Computed values

Calculations on Hg3Nb2(SO4)F10 (space group Fdd2) with r2SCAN+rVV10 shifted to the HSE06 gap yield a threshold energy for direct absorption of 1 per micrometer of 3.29 eV, a computed blueshift of the absorption onset from the bandgap of 0.02 eV, a threshold energy for direct absorption of 10 per micrometer of 3.34 eV, an α_dir(589 nm) of 0.00 per μm and an ideal solar cell efficiency for a 0.5 μm thick absorber with direct absorption only of 2.3 %. Calculations on NaMgPO4 (sodium magnesium phosphate) (space group Pnma, no. 62) with r2SCAN shifted to the HSE06 gap yield a threshold energy for direct absorption of 1 per micrometer of 8.02 eV, a computed blueshift of the absorption onset from the bandgap of 1.10 eV, a threshold energy for direct absorption of 10 per micrometer of 8.53 eV, an α_dir(589 nm) of 0.00 per μm and an ideal solar cell efficiency for a 0.5 μm thick absorber with direct absorption only of 0.0 %.